DFT results

rhombohedral O8Se2Tl3 in #166 was studied in r2SCAN+rVV10, where its cell volume (hexagonal axes, Z = 3) equals 616.6 Å³ and its volume per atom equals 15.81 Å³.